First-principles data

rhombohedral SrTiF₆ (strontium titanium fluoride) [R-3, no. 148] / r²SCAN / highest polar longitudinal optical phonon frequency 690 cm-1
triclinic Y₂V₂O₇ (yttrium vanadium oxide) [P-1, no. 2] / r2SCAN+U and HSE06 / highest polar longitudinal optical phonon frequency 888 cm-1
monoclinic YP₃O₉ [P2₁/m, no. 11] / r²SCAN / highest polar longitudinal optical phonon frequency 1342 cm-1
triclinic Pb₄Zr₃TiO₁₂ (lead zirconium titanium oxide) [P1, no. 1] / r²SCAN / highest polar longitudinal optical phonon frequency 800 cm-1
α-quartz SiO₂ [P3₂21, no. 154] / r²SCAN / highest polar longitudinal optical phonon frequency 1243 cm-1
tetragonal CuFeSe₂ (copper iron selenide) [P-42m, no. 111] / r2SCAN and PBEsol+U / highest polar longitudinal optical phonon frequency 265 cm-1
AgScSe2 [P-3m1] / r²SCAN / highest polar longitudinal optical phonon frequency 297 cm-1
trigonal RbK₂TbV₂O₈ [P-3m1, no. 164] / r²SCAN / highest polar longitudinal optical phonon frequency 996 cm-1
gittinsite (CaZrSi₂O₇) / r²SCAN / highest polar longitudinal optical phonon frequency 1103 cm-1
monoclinic Sb₂AsSe₂ [C2/m, no. 12] / r2SCAN and r2SCAN+rVV10 / highest polar longitudinal optical phonon frequency 230 cm-1
monoclinic K₂MoCl₆ (potassium molybdenum chloride) [C2/m, no. 12] / r2SCAN+U+rVV10 and HSE06 (remark: has imaginary modes) / highest polar longitudinal optical phonon frequency 370 cm-1